r2SCAN meta-GGA gives Y2PtAl6Si4 (R-3m) a V/N of 19 A^3/atom. HSEsol predicts that In2GeS (I-42d, tetragonal) has a V/N of 27 A^3/atom.